Computed values

| formula | symmetry | case | functional | result | experimental value |
|---|---|---|---|---|---|
| Sr2NiRh3Sn4 | P-4m2 | - | r²SCAN | spectral extent of optical hyperbolicity 0.00 eV; average interband contribution to Im(ε) in the 800–2500 nm range 37 | - |
| orthorhombic CrAg$_{2}$O$_{4}$ | - | - | HSE06 | computed direct gap E$_{g}$^dir 2.97 eV; calculated density 5.44 g/cc; formation energy with respect to competing phases 16 meV/atom | density 5.625 g/cm³ (orthorhombic) |
| CuY$_{2}$O$_{4}$ | Cmce | - | r²SCAN shifted to the HSE06 gap | long-wavelength refractive index 2.17; electronic part of the relative permittivity (ε$_{el}$) 4.70; 589 nm refractive index 2.30; optical anisotropy Δn in the long-wavelength limit 0.399; double refraction for 589 nm light 0.547; Abbe number 9.7 | - |
| FeNi2Zn | I4/mmm | - | r²SCAN | iron electric field gradient (V$_{zz}$) -0.20 ×10²¹ V/m²; η$_{Q}$(Fe) 0.00; nickel electric field gradient (V$_{zz}$) -2.08 ×10²¹ V/m²; η$_{Q}$(Ni) 0.00; absolute value of the nuclear quadrupole coupling constant of nickel 8.16 MHz; highest Ni NQR frequency 4.08 MHz | - |
| Mg$_{2}$Ba$_{2}$As$_{3}$ | C2/m | - | r²SCAN+rVV10 | bulk/shear modulus ratio 1.47; longitudinal wave speed c$_{L}$ 4.41 km s⁻¹; transverse sound velocity 2.63 km s⁻¹; Debye sound velocity v$_{D}$ 2.91 km s⁻¹; θ$_{D}$ 284 K; minimal lattice thermal conductivity (k$_{min}$) 0.58 W m-1 K-1 | - |
| β-Ga$_{2}$O$_{3}$ | C2/m | F–vacancy defect pair (F$_\text{O}$–V$_\text{Ga}$) | PBE0 | (+/0) donor level above the valence band 1.39 eV; (0/-) acceptor level above the valence band 1.58 eV; (-/2-) double acceptor level above the valence band 2.49 eV | - |
| Hg$_{4}$K$_{3}$RbSb$_{4}$Te$_{10}$Se$_{2}$ | P1 | - | r²SCAN | G-modulus 8 GPa; Young's modulus E 20 GPa | - |
| NiPt2 | I4/mmm | - | EAM (force field) | frequency of the lowest Γ-point optical mode (negative values denote imaginary frequencies) 91.54 cm-1 | - |